First-principles data

We ran HSE06 with independent particles, at long wavelengths on CsCl2F [R3m, rhombohedral] (wavelength: 193) and found that its long-wave refractive index by independent particles on HSE06's bands is 1.74 and its long-wave birefringence by independent particles on HSE06's bands is 0.563.